Calculated properties

- Ba$_2$RuO$_3$ (barium ruthenium oxide) (Immm): DFT (r2SCAN) Bader volume averaged over Ba sites 23.5 Å^3, Bader volume averaged over Ru sites 17.7 Å^3, Bader volume averaged over O sites 13.6 Å^3
- LaPd4Cu (P-6m2): DFT (r2SCAN) calculated energy band gap 0.00 eV
- La$_2$PtGe$_2$ (lanthanum platinum germanide) (P4/mbm): DFT (r2SCAN) formation energy from the elements -0.97 eV atom⁻¹
- SrLaCu$_2$Si$_2$ (strontium lanthanum copper silicide) (P$\bar{3}$m1): DFT (r2SCAN) elastic stiffness C11 140 GPa, elastic stiffness C12 53.3 GPa, elastic stiffness C13 40.2 GPa, elastic stiffness C33 112 GPa, elastic stiffness C44 41.5 GPa, elastic stiffness C14 -2.4 GPa
- Sr2InF7 (P21/c), at 300 K: DFT (r2SCAN) phononic part of the thermal conductivity for heat flow along the crystallographic a axis 1.7 W/(m·K), κ$_{lat}$ (b axis) 1.6 W/(m·K), c-axis phonon thermal conductivity k$_{ph}$ 1.8 W/(m·K)
- a-AlGaO$_3$–InGaAs$_2$ interface: dielectric-dependent PBE0 (remark: a learned potential made the glass; this method failed its lab check) calculated gate dielectric bandgap 5.827 eV
- Ca-Sc-Cu compound Ca$_2$ScCu$_9$ (C2/m): DFT (PBEsol) DOS near E$_F$ (about ±0.4 eV) 0.544 states/eV per atom, modulus of rigidity (Hill average) 40.79 GPa, Hill-averaged Young's modulus 107.6 GPa, ν$_{VRH}$ 0.319, longitudinal acoustic velocity (polycrystalline average) 4.866 km s⁻¹, polycrystalline shear wave velocity 2.509 km s⁻¹
- monoclinic hafnium(IV) oxide (P2$_1$/c), complex of Lu on the Hf site and C on the O site: hybrid DFT (HSE06) (remark: the host may rearrange around C_O–Lu_Hf(+5); C_O–Lu_Hf(+5) may not be converged) transition level ε(5+/3+) measured from the VBM 2.28 eV, transition level ε(5+/3+) measured down from the CBM 3.41 eV